Formula & Space group & Theory & Result \\
\hline
orthorhombic SrBa$_{3}$S$_{4}$ & No. 65 & PBEsol+D3 & unit cell volume 482.1 Å³; number of formula units Z 2 \\
monoclinic Sc$_{5}$GeS$_{5}$ & No. 12 & DFT-r2SCAN & unit cell volume 436.5 Å³; number of formula units Z 2 \\
K3Li & Fm-3m & DFT-r2SCAN & unit cell volume (16 atoms) 947.6 Å³; volume per atom 59.22 Å³ \\
orthorhombic CaCu$_{2}$O$_{3}$ & No. 59 & SG4 & volume of the conventional unit cell (12 atoms) 145.9 Å³; volume per atom 12.15 Å³ \\
Mn2O3 & Pbca & PBE0 & volume of the conventional unit cell 833.6 Å³; number of atoms in the cell 80; volume per atom 10.42 Å³ \\
λ-LaBO$_{3}$ & - & DFT-r2SCAN & unit cell volume (Z = 4) 247.9 Å³ \\
VHfS4 & P-6m2 & rVV10 & cell volume (6 atoms) 122.0 Å³ \\
monoclinic Ni$_{2}$Ti$_{3}$Cu$_{3}$Al$_{2}$ & No. 6 & DFT-r2SCAN & unit cell volume 134.5 Å³; number of formula units Z 1; volume per atom 13.45 Å³ \\
CoAgAl6 & P-6m2 & EAM (force field) & volume of the unit cell 142.2 Å³; number of formula units Z 1 \\
orthorhombic ZrPdIn & No. 63 & r²SCAN+D3(BJ)-ATM & unit-cell volume 230.2 Å³; number of atoms in the cell 12 \\
hexagonal WCoB & No. 189 & DFT-r2SCAN & cell volume (9 atoms) 91.80 Å³ \\
rhombohedral In$_{4}$Te$_{3}$ & No. 166 & DFT-PBEsol & volume of the unit cell (hexagonal axes, 21 atoms) 619.6 Å³ \\
tetragonal K$_{2}$AlGaTe$_{4}$ & No. 121 & DFT-HSE06 & unit cell volume 525.7 Å³; number of atoms in the cell 16; volume per atom 32.86 Å³ \\
cryolite-type Na$_{3}$CuF$_{6}$ & - & DFT-r2SCAN & unit-cell volume (Z = 2) 238.8 Å³ \\
cubic Hf$_{4}$Ni$_{7}$PdSn$_{4}$ & No. 215 & DFT-r2SCAN & unit-cell volume 247.1 Å³; number of formula units Z 1; volume per atom 15.45 Å³ \\
monoclinic MgZn$_{3}$SeTe$_{2}$S & No. 6 & DFT-HSE06 & unit cell volume 208.9 Å³; number of formula units Z 1; volume per atom 26.11 Å³ \\